Ba6Sb2AsBr3 (C2/m)
functional: r2SCAN+rVV10
Vzz(Sb): 5.47 ×10²¹ V/m²
Sb-site field-gradient asymmetry parameter: 0.02
modulus of the antimony nuclear quadrupole coupling e²Qq/h: 71.9 MHz
highest Sb NQR frequency: 21.6 MHz
Vzz(As): 3.32 ×10²¹ V/m²
As-site field-gradient asymmetry parameter: 0.05

Cu1 Rh1 Sc1 Si2 (#119)
functional: DFT (r2SCAN)
Vzz(Sc): 0.56 ×10²¹ V/m²
Sc-site field-gradient asymmetry parameter: 0.00
modulus of the scandium nuclear quadrupole coupling e²Qq/h: 2.99 MHz
highest Sc NQR frequency: 0.640 MHz
Vzz(Rh): -2.29 ×10²¹ V/m²
Rh-site field-gradient asymmetry parameter: 0.00

Al2 Ga1 Mg8 (#71)
functional: DFT (r2SCAN)
Vzz(Ga): -3.79 ×10²¹ V/m²
Ga-site field-gradient asymmetry parameter: 0.79
modulus of the gallium nuclear quadrupole coupling e²Qq/h: 15.7 MHz
highest Ga NQR frequency: 8.62 MHz
Vzz(Al): -0.51 ×10²¹ V/m²
Al-site field-gradient asymmetry parameter: 0.81

Li1 Na4 Pa3 Se8 (#166)
functional: r2SCAN+rVV10
Vzz(Li): 0.01 ×10²¹ V/m²

Ba3Si6O12N2 (P-3)
functional: DFT (r2SCAN)
Vzz(Si): -3.53 ×10²¹ V/m²
Si-site field-gradient asymmetry parameter: 0.61
Vzz(N): -3.28 ×10²¹ V/m²
N-site field-gradient asymmetry parameter: 0.00
modulus of the nitrogen nuclear quadrupole coupling e²Qq/h: 1.62 MHz
highest N NQR frequency: 1.22 MHz

Cs1 Pb1 Rb1 Se2 (#12)
functional: r2SCAN+rVV10
Vzz(Cs): -11.3 ×10²¹ V/m²
Cs-site field-gradient asymmetry parameter: 0.05
modulus of the cesium nuclear quadrupole coupling e²Qq/h: 0.939 MHz
highest Cs NQR frequency: 0.201 MHz
Vzz(Rb): -4.05 ×10²¹ V/m²
Rb-site field-gradient asymmetry parameter: 0.05

Fr5 H1 I4 (#79)
functional: r2SCAN+rVV10
Vzz(H): -0.011 ×10²¹ V/m²
H-site field-gradient asymmetry parameter: 0.00
modulus of the hydrogen nuclear quadrupole coupling e²Qq/h: 0.0008 MHz
highest H NQR frequency: 0.0006 MHz
Vzz(I): -1.95 ×10²¹ V/m²
I-site field-gradient asymmetry parameter: 0.78

C24H10N2Na2O18Zn4 (#12)
functional: r2SCAN+rVV10
Vzz(Na): 1.20 ×10²¹ V/m²
Na-site field-gradient asymmetry parameter: 0.01
modulus of the sodium nuclear quadrupole coupling e²Qq/h: 3.02 MHz
highest Na NQR frequency: 1.51 MHz
Vzz(Zn): -3.47 ×10²¹ V/m²
Zn-site field-gradient asymmetry parameter: 0.13

As2 La1 O8 Y1 (#82)
functional: DFT (r2SCAN)
Vzz(La): -4.90 ×10²¹ V/m²
La-site field-gradient asymmetry parameter: 0.00
modulus of the lanthanum nuclear quadrupole coupling e²Qq/h: 24.4 MHz
highest La NQR frequency: 5.23 MHz
Vzz(Y): -0.38 ×10²¹ V/m²
Y-site field-gradient asymmetry parameter: 0.00

Al2 Pd3 Zr3 (#193)
functional: DFT (r2SCAN)
Vzz(Zr): -2.77 ×10²¹ V/m²
Zr-site field-gradient asymmetry parameter: 0.28
modulus of the zirconium nuclear quadrupole coupling e²Qq/h: 11.8 MHz
highest Zr NQR frequency: 3.48 MHz
Vzz(Pd): -1.88 ×10²¹ V/m²
Pd-site field-gradient asymmetry parameter: 0.58

S1 Sb4 Y5 (#71)
functional: r2SCAN+rVV10
Vzz(S): -1.61 ×10²¹ V/m²
S-site field-gradient asymmetry parameter: 0.36
modulus of the sulfur nuclear quadrupole coupling e²Qq/h: 2.70 MHz
highest S NQR frequency: 1.38 MHz

Cl5 K2 O1 Tc1 (#62)
functional: r2SCAN+rVV10
Vzz(K): 0.75 ×10²¹ V/m²
K-site field-gradient asymmetry parameter: 0.58
modulus of the potassium nuclear quadrupole coupling e²Qq/h: 1.10 MHz
highest K NQR frequency: 0.579 MHz
Vzz(Tc): 23.0 ×10²¹ V/m²
Tc-site field-gradient asymmetry parameter: 0.00

Ca1 O6 Ra3 Sn2 (#164)
functional: DFT (r2SCAN)
Vzz(O): 4.82 ×10²¹ V/m²
O-site field-gradient asymmetry parameter: 0.39
modulus of the oxygen nuclear quadrupole coupling e²Qq/h: 2.98 MHz
highest O NQR frequency: 0.871 MHz

Cu2MgGeTe4 (I-42m)
functional: r2SCAN+rVV10
Vzz(Te): 46.4 ×10²¹ V/m²
Te-site field-gradient asymmetry parameter: 0.02

Be1 Br4 Ga1 Tl1 (#11)
functional: r2SCAN+rVV10
Vzz(Tl): 2.80 ×10²¹ V/m²
Tl-site field-gradient asymmetry parameter: 0.98
Vzz(Be): 0.061 ×10²¹ V/m²
Be-site field-gradient asymmetry parameter: 0.63
modulus of the beryllium nuclear quadrupole coupling e²Qq/h: 0.077 MHz
highest Be NQR frequency: 0.041 MHz

Ca5GeBr12 (C2/m)
functional: r2SCAN+rVV10
Vzz(Ge): 0.60 ×10²¹ V/m²
Ge-site field-gradient asymmetry parameter: 0.01
modulus of the germanium nuclear quadrupole coupling e²Qq/h: 2.86 MHz
highest Ge NQR frequency: 0.477 MHz

Cu2 S3 Sr2 (#12)
functional: DFT (r2SCAN)
Vzz(Sr): -2.59 ×10²¹ V/m²
Sr-site field-gradient asymmetry parameter: 0.26
modulus of the strontium nuclear quadrupole coupling e²Qq/h: 19.1 MHz
highest Sr NQR frequency: 3.17 MHz
Vzz(Cu): 10.3 ×10²¹ V/m²
Cu-site field-gradient asymmetry parameter: 0.20

Au1 Ca2 Pd3 Si4 (#115)
functional: DFT (r2SCAN)
Vzz(Ca): -0.25 ×10²¹ V/m²
Ca-site field-gradient asymmetry parameter: 0.85
modulus of the calcium nuclear quadrupole coupling e²Qq/h: 0.242 MHz
highest Ca NQR frequency: 0.048 MHz

Al1 Sc1 Si1 (#62)
functional: DFT (r2SCAN)
Vzz(Sc): -1.23 ×10²¹ V/m²
Sc-site field-gradient asymmetry parameter: 0.05
modulus of the scandium nuclear quadrupole coupling e²Qq/h: 6.55 MHz
highest Sc NQR frequency: 1.40 MHz
Vzz(Al): 1.00 ×10²¹ V/m²
Al-site field-gradient asymmetry parameter: 0.64

Na6 O6 Te1 (#148)
functional: DFT (r2SCAN)
Vzz(Na): -2.10 ×10²¹ V/m²
Na-site field-gradient asymmetry parameter: 0.65
modulus of the sodium nuclear quadrupole coupling e²Qq/h: 5.28 MHz
highest Na NQR frequency: 2.82 MHz
Vzz(Te): 0.31 ×10²¹ V/m²
Te-site field-gradient asymmetry parameter: 0.00

CdC7H2O6·3H2O (#1)
functional: DFT (r2SCAN)
Vzz(Cd): -4.21 ×10²¹ V/m²
Cd-site field-gradient asymmetry parameter: 0.98

Bi2 Cd1 Rb2 Sr1 (#26)
functional: r2SCAN+rVV10
Vzz(Sr): 1.80 ×10²¹ V/m²
Sr-site field-gradient asymmetry parameter: 0.18
modulus of the strontium nuclear quadrupole coupling e²Qq/h: 13.3 MHz
highest Sr NQR frequency: 2.21 MHz
Vzz(Cd): -3.70 ×10²¹ V/m²
Cd-site field-gradient asymmetry parameter: 0.96

K3Sr2PuO6 (C2/m)
functional: r2SCAN+U
Vzz(Sr): 8.37 ×10²¹ V/m²
Sr-site field-gradient asymmetry parameter: 0.02
modulus of the strontium nuclear quadrupole coupling e²Qq/h: 61.7 MHz
highest Sr NQR frequency: 10.3 MHz

Ca2MgZn6 (P-3m1)
functional: DFT (r2SCAN)
Vzz(Ca): 0.15 ×10²¹ V/m²
Ca-site field-gradient asymmetry parameter: 0.00
modulus of the calcium nuclear quadrupole coupling e²Qq/h: 0.150 MHz
highest Ca NQR frequency: 0.032 MHz
Vzz(Mg): 0.09 ×10²¹ V/m²
Mg-site field-gradient asymmetry parameter: 0.00

Cr1 Se4 U1 (#10)
functional: r2SCAN+rVV10
Vzz(Cr): -1.68 ×10²¹ V/m²
Cr-site field-gradient asymmetry parameter: 0.71
modulus of the chromium nuclear quadrupole coupling e²Qq/h: 6.09 MHz
highest Cr NQR frequency: 3.29 MHz

Br2 Cl1 In1 Sn1 (#44)
functional: r2SCAN+rVV10
Vzz(Br): -13.8 ×10²¹ V/m²
Br-site field-gradient asymmetry parameter: 0.55
modulus of the bromine nuclear quadrupole coupling e²Qq/h: 103 MHz
highest Br NQR frequency: 54.0 MHz
Vzz(Cl): -12.1 ×10²¹ V/m²
Cl-site field-gradient asymmetry parameter: 0.74

YScSb2 (R-3m)
functional: r2SCAN+rVV10
Vzz(Sb): 0.30 ×10²¹ V/m²
Sb-site field-gradient asymmetry parameter: 0.00
modulus of the antimony nuclear quadrupole coupling e²Qq/h: 4.00 MHz
highest Sb NQR frequency: 1.20 MHz

O4 Rh1 Sb1 (#14)
functional: DFT (r2SCAN)
Vzz(Rh): 7.19 ×10²¹ V/m²
Rh-site field-gradient asymmetry parameter: 0.43
Vzz(Sb): -11.8 ×10²¹ V/m²
Sb-site field-gradient asymmetry parameter: 0.12
modulus of the antimony nuclear quadrupole coupling e²Qq/h: 155 MHz
highest Sb NQR frequency: 46.5 MHz

C1 Nb2 (#164)
functional: DFT (r2SCAN)
Vzz(Nb): -2.82 ×10²¹ V/m²
Nb-site field-gradient asymmetry parameter: 0.00
modulus of the niobium nuclear quadrupole coupling e²Qq/h: 21.8 MHz
highest Nb NQR frequency: 3.64 MHz
Vzz(C): -0.02 ×10²¹ V/m²

Al2 Co1 Rh1 (#123)
functional: DFT (r2SCAN)
Vzz(Al): -0.66 ×10²¹ V/m²
Al-site field-gradient asymmetry parameter: 0.45
modulus of the aluminum nuclear quadrupole coupling e²Qq/h: 2.33 MHz
highest Al NQR frequency: 0.675 MHz

anglesite (PbSO4)
functional: DFT (r2SCAN)
Vzz(Pb): -9.59 ×10²¹ V/m²
Pb-site field-gradient asymmetry parameter: 0.82
Vzz(S): -0.72 ×10²¹ V/m²
S-site field-gradient asymmetry parameter: 0.42
modulus of the sulfur nuclear quadrupole coupling e²Qq/h: 1.21 MHz
highest S NQR frequency: 0.621 MHz

La2CoCuN (P4/mmm)
functional: DFT (r2SCAN)
Vzz(La): -26.8 ×10²¹ V/m²
La-site field-gradient asymmetry parameter: 0.05
modulus of the lanthanum nuclear quadrupole coupling e²Qq/h: 134 MHz
highest La NQR frequency: 28.6 MHz
Vzz(Co): -7.56 ×10²¹ V/m²
Co-site field-gradient asymmetry parameter: 0.14